Computed values

With MACE-MPA-0 (machine-learned potential), we obtain for Cs$_2$Se (space group P6$_3$/mmc) a unit-cell volume (6 atoms) of 262.6 Å³ and a volume per atom of 43.77 Å³.
Calculations on CoNiCu$_2$ (space group R3m) with EAM (force field) yield a conventional cell volume (hexagonal axes) of 137.1 Å³ and a number of formula units Z of 3.
With SCAN, we obtain for monoclinic BiMnO$_3$ (space group C2/c) a volume of the unit cell of 491.6 Å³ and a number of atoms in the cell of 40.
With BEEF-vdW, we obtain for FeC$_2$N$_2$S$_2$ (space group P$\bar{1}$) a unit-cell volume of 121.8 Å³ and a number of formula units Z of 1.
With PBE+D3(BJ), we obtain for TiMoS3Se (space group P3m1) a unit-cell volume of 110.3 Å³ and a number of formula units Z of 1.
With r2SCAN+D3(BJ)-ATM, we obtain for MoNbCN (space group P2$_1$/m) a conventional cell volume of 86.15 Å³ and a number of formula units Z of 2.
Calculations on LiAlOs$_2$O$_8$ (space group Cmmm) with r²SCAN yield a unit cell volume of 242.2 Å³ and a number of formula units Z of 2.
With r²SCAN, we obtain for La4URu2 (space group C2/c) a volume of the conventional unit cell (28 atoms) of 807.5 Å³.